DFT results

## Sc2TaGe2 [P4/mbm]
DFT-r2SCAN results
E_form: -0.68 eV/atom